AlAuAg in R3m, rhombohedral by PBE -> volume of the unit cell (hexagonal axes) 156.3 Å³, number of atoms in the cell 9
KLiV2Si4O12 in C2/m by r²SCAN+U -> unit cell volume 468.8 Å³, number of atoms in the cell 40, volume per atom 11.72 Å³
SrRh2SiAs in I4mm by HSE12s -> conventional cell volume 179.8 Å³, number of atoms in the cell 10
ZnSrBaB₂O₆ in Cm, monoclinic by MACE-MPA-0 (machine-learned potential) -> conventional cell volume (Z = 2) 284.0 Å³
VHfO₄ in P4̄m2, tetragonal by PBE -> conventional cell volume 62.46 Å³, number of formula units Z 1, volume per atom 10.41 Å³
W₂Pd₂TiHf in Imm2, orthorhombic by mBEEF -> volume of the unit cell 199.1 Å³, number of atoms in the cell 12, volume per atom 16.59 Å³
PbHgY in P6̄2m, hexagonal by r²SCAN -> volume of the conventional unit cell 242.5 Å³, number of formula units Z 3
ScYC in R3, rhombohedral by r²SCAN -> cell volume V (hexagonal axes) 1295 Å³, number of atoms in the cell 63
Tl₂SiO₅ in C2/c, monoclinic by r²SCAN -> cell volume (Z = 8) 870.4 Å³, volume per atom 13.60 Å³
Mg₅CdSe₆ in P3m1, trigonal by PET-OMat-S (machine-learned potential) -> cell volume V (12 atoms) 329.4 Å³
La2N in R-3m by r²SCAN -> unit-cell volume (hexagonal axes, 9 atoms) 239.5 Å³, volume per atom 26.61 Å³
Cu₃SiO₄ in P4/n, tetragonal by r²SCAN+U+rVV10 -> cell volume 190.1 Å³, number of atoms in the cell 16
stannite HgCu₂GeTe₄ in I4̄2m, tetragonal by mBEEF -> cell volume (Z = 2) 451.3 Å³
Al₂Cu₄MnMg in P4/mmm, tetragonal by PBEsol (remark: not the ground state) -> unit cell volume (Z = 1) 104.8 Å³, volume per atom 13.10 Å³
RbO in Fm-3m by r²SCAN -> volume of the conventional unit cell 182.7 Å³, number of atoms in the cell 8, volume per atom 22.83 Å³
TlK₅F₆ in C2/m, monoclinic by r²SCAN -> unit cell volume 462.7 Å³, number of formula units Z 2
Ca₂GeO₄ in P2₁/c, monoclinic by PBEsol -> cell volume 395.6 Å³, number of atoms in the cell 28
AmGa₂Cl₈ in P2/c, monoclinic by r²SCAN+rVV10 -> cell volume 592.5 Å³, number of atoms in the cell 22
CrDySmSi₂ in C2/m, monoclinic by PBE -> unit cell volume 413.4 Å³, number of atoms in the cell 20
Np₃Si₅ in P6̄2m, hexagonal by r²SCAN -> unit cell volume 159.9 Å³, number of formula units Z 1
TaNdSr₂O₆ in P2₁/c, monoclinic by r²SCAN -> unit cell volume 295.8 Å³, number of formula units Z 2
PtSn2V2S10 in P-3m1 by rev-vdW-DF2 -> unit-cell volume 299.7 Å³, number of formula units Z 1
L12 Pt3Ni in Pm-3m by PBE (remark: not the ground state) -> volume of the unit cell 58.12 Å³, number of formula units Z 1
ZnHg₄Se₅ in I4̄m2, tetragonal by Stillinger-Weber (force field) -> cell volume 539.5 Å³, number of formula units Z 2
Rh₂FeTa in P4/mmm, tetragonal by PBEsol -> cell volume 54.65 Å³, number of formula units Z 1, volume per atom 13.66 Å³
AuRb₂H₅ in I4mm, tetragonal by PBEsol+D3 -> cell volume V (16 atoms) 295.2 Å³
CuAgV₃ in I4mm, tetragonal by r²SCAN+SOC -> volume of the unit cell (Z = 2) 136.5 Å³
PbPdHo in P6̄2m, hexagonal by r²SCAN -> unit cell volume 201.2 Å³, number of atoms in the cell 9
Pt₃Pd₃W₂ in C222, orthorhombic by PBEsol -> volume of the conventional unit cell (Z = 2) 236.0 Å³
In₂MgSiO₆ in R3̄, rhombohedral by r²SCAN -> volume of the conventional unit cell (hexagonal axes, Z = 3) 306.3 Å³, volume per atom 10.21 Å³
InCu₃Ag in P1̄, triclinic by PET-OMat-S (machine-learned potential) -> volume of the unit cell 153.2 Å³, number of formula units Z 2
RbAgSe4 in P212121 by r²SCAN+rVV10 -> unit-cell volume (24 atoms) 677.3 Å³